Computed values

Crystal & Space group & Case & Theory & Remark & Mean electronic relative permittivity & Long-wavelength refractive index (mean over directions) \\
\hline
Hf$_{2}$N$_{2}$O & I4/mmm, no. 139 & - & PBEsol & - & 5.465 & 2.338 \\
orthorhombic barium disilicide & - & biaxial ε$_{∥}$ = +1.6%, (010) plane & r2SCAN & doubtful & 9.943 & 3.153 \\